crystal; space group; case; method; remark; heat of formation [eV per atom]
Ti₆Al₂N; P-3m1; -; r2SCAN+D3(BJ)-ATM; -; -0.7
Hf₅Mo₄; P-3m1; -; r²SCAN; -; 0.0
Ba₃As₂P; P-62m; -; r²SCAN; -; -1.3
InHSe; P-1; -; mBEEF; doubtful: it includes the strain energy of another functional's geometry; -0.4
Sr₂CaRhS₆; P2₁/c; -; PET-OMat-S (machine-learned potential); -; -1.2
KCdAs; P6₃/mmc; -; r2SCAN+rVV10; -; -0.5
Zr₃Au₃Cu₂; P-62m; -; r²SCAN; -; -0.4
lead metaniobate; Pbcn; -; r²SCAN; -; -2.6
KCd₂InTeSe₃; Cm; -; HSE06; -; -0.8
GePb₆C₆Sn; R3m; -; PBEsol; -; 1.3
ScAlTiO₅; P2₁/c; -; r²SCAN; -; -3.5
FrZn₃F₉; P6/mmm; -; r²SCAN; -; -2.3
TiV₂O₄; P-3m1; -; r²SCAN; -; -2.7
ZnTiN2; Pna21; -; SG4; doubtful: it includes the strain energy of another functional's geometry; -0.9
Sc₅HfIr₆; Immm; -; r²SCAN; -; -1.1
NaIn₂UBr₆; R3; -; r2SCAN+U; -; -1.4
La₂OsRhSi₄; Amm2; -; r²SCAN; -; -0.9
Cu₂AlCrO₄; P-3m1; -; r2SCAN+U; -; -2.0
MgMn6Sn6; P6/mmm; -; r²SCAN; -; -0.1
RbNpVO6; C2; -; r2SCAN+U; -; -2.6
Ir₂Pt₂Cu₃; C2/m; -; optPBE-vdW; doubtful: it includes the strain energy of another functional's geometry; 0.0
CaAg4Ga2; P42/mnm; -; r²SCAN; -; -0.2
Sr2Zn4Ga3Si; P-4m2; -; r²SCAN; -; -0.4
CaPbCu₄O₆; Pmm2; 1/1 SL; LAK; doubtful: it includes the strain energy of another functional's geometry; -1.3
CsNaCdSnS₄; I-4; -; r²SCAN; -; -1.0
Fe5Al3; Im-3m; -; r²SCAN; -; -0.1
CdZnO₂; R3m; -; r²SCAN; -; -1.3
TbDySi₂O₇; C2; -; r²SCAN; -; -3.5
Ag₄GaAl₈; Pm; -; r²SCAN; -; 0.1
CrRu₂; Pnma; -; r2SCAN+rVV10; doubtful: it includes the strain energy of another functional's geometry; 0.2
LaNiPtAl₅; Imm2; -; r²SCAN; -; -0.8
Mg₂AgAu₂; P4/mbm; -; r²SCAN; -; -0.4